Calculated properties

r2SCAN meta-GGA gives Mn3Se8Ta2 in Pbam, No. 55 a net magnetic moment μ of 0.69 μB per atom.